Computed values

Ag2BaGeTeS3 in P1 by r²SCAN+rVV10 and r²SCAN (remark: signs depend on the cell's orientation) → piezoelectric modulus d31 9.5 pC/N, piezoelectric modulus d32 -7.1 pC/N, piezoelectric modulus d33 10.7 pC/N, piezoelectric modulus d34 3.9 pC/N, piezoelectric modulus d35 -4.4 pC/N, piezoelectric modulus d36 20.7 pC/N
AlAgTeSe in I2_12_12_1 by r²SCAN+rVV10 and r²SCAN (remark: signs depend on the cell's orientation) → piezoelectric modulus d14 12.7 pC/N, piezoelectric modulus d25 12.3 pC/N, piezoelectric modulus d36 2.3 pC/N